DFT (r2SCAN) predicts that YNi4Cd (F-43m) has a colour CIELAB (L*) of 82, a colour CIELAB (a*) of 1, a colour CIELAB (b*) of 15 and a colour CIELAB (C*) of 15.
r2SCAN with HSE06 band edges predicts that sulvanite-type Cu3VSe4 has a p type limit above valence band of -0.66 eV and a n type limit below conduction band of 0.08 eV.